{"compound": "Sc6P3TeS2", "space_group": "C2/m", "method": "r2SCAN", "density of states at the Fermi level with spin-orbit coupling [per eV per atom]": 0.38}
{"compound": "Sr2Au3Zn4Ga", "space_group": "P-4m2", "method": "r2SCAN", "density of states at the Fermi level with spin-orbit coupling [per eV per atom]": 0.45}
{"compound": "PdCu2Au", "space_group": "Fm-3m", "method": "r2SCAN", "density of states at the Fermi level with spin-orbit coupling [per eV per atom]": 0.28}
{"compound": "YZr2Pt9", "space_group": "P4/mmm", "method": "r2SCAN", "density of states at the Fermi level with spin-orbit coupling [per eV per atom]": 0.28, "atomization energy per atom with SOC [eV per atom]": 6.21}
{"compound": "Sr2PtP", "space_group": "P2_1/m", "method": "r2SCAN+rVV10", "density of states at the Fermi level with spin-orbit coupling [per eV per atom]": 0.51}
{"compound": "LaRhAuSi2", "space_group": "I-4m2", "method": "r2SCAN", "density of states at the Fermi level with spin-orbit coupling [per eV per atom]": 0.64}
{"compound": "FeNi4Pt", "space_group": "C2/m", "method": "r2SCAN", "density of states at the Fermi level with spin-orbit coupling [per eV per atom]": 0.62, "atomization energy per atom with SOC [eV per atom]": 4.81}
{"compound": "Sr6AgAu5", "space_group": "Cmmm", "method": "r2SCAN", "density of states at the Fermi level with spin-orbit coupling [per eV per atom]": 0.66}
{"compound": "Mn5Ir", "space_group": "Cmmm", "method": "r2SCAN", "density of states at the Fermi level with spin-orbit coupling [per eV per atom]": 0.39, "atomization energy per atom with SOC [eV per atom]": 3.98}
{"compound": "LaScPt2Al", "space_group": "I-4m2", "method": "r2SCAN", "density of states at the Fermi level with spin-orbit coupling [per eV per atom]": 0.76, "atomization energy per atom with SOC [eV per atom]": 5.52}
{"compound": "Sr8PtN4", "space_group": "R-3m", "method": "r2SCAN+rVV10", "density of states at the Fermi level with spin-orbit coupling [per eV per atom]": 0.13}
{"compound": "CaYPdPt", "space_group": "Amm2", "method": "r2SCAN", "density of states at the Fermi level with spin-orbit coupling [per eV per atom]": 0.43}
{"compound": "Hf4Ta2C3As3", "space_group": "C2/c", "method": "r2SCAN", "density of states at the Fermi level with spin-orbit coupling [per eV per atom]": 0.25}
{"compound": "TmOs2Si2", "space_group": "I4/mmm", "method": "r2SCAN", "density of states at the Fermi level with spin-orbit coupling [per eV per atom]": 0.54}
{"compound": "Ba2AgAu3Ge4", "space_group": "P-4m2", "method": "r2SCAN", "density of states at the Fermi level with spin-orbit coupling [per eV per atom]": 0.41}
{"compound": "Sc4Ni2PtCu", "space_group": "R-3m", "method": "r2SCAN", "density of states at the Fermi level with spin-orbit coupling [per eV per atom]": 0.55, "atomization energy per atom with SOC [eV per atom]": 4.92}